Simulation summary

We ran HSE06 on IrSbTe (P213) (ε_biax = +2% in the (111) plane, all other strains zero) and found that its electron effective mass is 0.82 m_e.

When Li5PSe (P4/mmm) is calculated with r2SCAN, the electron effective mass is 0.45 m_e.

We ran r2SCAN on LuInSe2 (R-3m) and found that its electron effective mass is 1.09 m_e.

When CsLiCuAgBr4 (C2) is calculated with r2SCAN, the electron effective mass is 0.56 m_e.

When C11H13NO (P21) is calculated with r2SCAN+rVV10, the electron effective mass is 8.40 m_e.

We ran r2SCAN+U on SrLaMnWO6 (I-4) and found that its electron effective mass is 2.90 m_e.

When C11H9N5O6 (P-1) is calculated with r2SCAN+rVV10, the electron effective mass is 4.60 m_e.

We ran r2SCAN on Tb2Se3 (Pnma) and found that its electron effective mass is 0.43 m_e.

We ran r2SCAN on Mg2Zn3S2Te3 (R3m) (-2% axial strain in the [1-100] direction) and found that its electron effective mass is 0.23 m_e.

We ran LDA on AgF2H (R-3m) (biaxially strained by +2% in the (0001) plane) and found that its electron effective mass is 0.55 m_e.

We ran r2SCAN+rVV10 on CsSb2 (C2/m) and found that its electron effective mass is 0.38 m_e.

We ran r2SCAN+rVV10 on C8H12N2NiO4S (Pmc21) and found that its electron effective mass is 17.00 m_e.

When YPdTeO6 (P-31c) is calculated with r2SCAN, the electron effective mass is 8.20 m_e.

When PbSrAsSbO6 (F-43m) is calculated with r2SCAN, the electron effective mass is 0.25 m_e.

When Al3P2As (I-4m2) is calculated with r2SCAN (remark: doubtful), the electron effective mass is 0.33 m_e.

We ran r2SCAN on K2BeS2 (Ibam) and found that its electron effective mass is 0.37 m_e.

We ran r2SCAN on BaPdF6 (R-3m) and found that its electron effective mass is 2.80 m_e.

We ran r2SCAN+rVV10 on Ba8As5F (I-4) and found that its electron effective mass is 0.51 m_e.

We ran r2SCAN on Na2Cr2TiSe6 (C2/m) and found that its electron effective mass is 2.00 m_e.

When C8H4N8 (P21) is calculated with r2SCAN+rVV10, the electron effective mass is 12.00 m_e.

We ran r2SCAN on B5P4Sb (Imm2) (remark: doubtful) and found that its electron effective mass is 0.30 m_e.

We ran r2SCAN+U on Li4Fe3GaO8 (R-3m) and found that its electron effective mass is 3.20 m_e.

When K2UGeS4 (P2/m) is calculated with r2SCAN+rVV10, the electron effective mass is 6.90 m_e.

We ran PBEsol on MgTiO3 (Cmcm) and found that its electron effective mass is 1.10 m_e.

When LiTlO (C2/m) is calculated with LDA, the electron effective mass is 0.35 m_e.

When Li3SbS3Te (R3m) is calculated with r2SCAN, the electron effective mass is 0.62 m_e.

When MoH3F3 (R3m) is calculated with rev-vdW-DF2, the electron effective mass is 2.61 m_e.

When K2NaTa3O9 (P-3m1) is calculated with HISS+SOC, the electron effective mass is 0.41 m_e.

We ran r2SCAN+rVV10 on NaYIn2Br6 (R3) and found that its electron effective mass is 1.10 m_e.

When RbMg4As3 (P4/mmm) is calculated with r2SCAN, the electron effective mass is 0.38 m_e.

When Ra3Sr3S5O (Cm) is calculated with LDA (remark: doubtful), the electron effective mass is 0.45 m_e.

We ran WC on B1 CsF (biaxially strained by +2.25% in the (001) plane) and found that its electron effective mass is 0.41 m_e.